## In$_{5}$Ga$_{2}$PSb$_{6}$ in R3m, -2% biaxial strain in the (0001) plane
MACE-MPA-0+D3(BJ) (machine-learned potential) results
volume: 30.8 Å³/atom

## NaTlSe in Pnma
r2SCAN+rVV10 results
volume: 27.8 Å³/atom

## BiGaO$_{3}$ in Pmc2$_{1}$
r2SCAN results
volume: 12.9 Å³/atom

## B2ClBr5 in Pm
PET-OMat-S+D3(BJ) (machine-learned potential) results
volume: 30.6 Å³/atom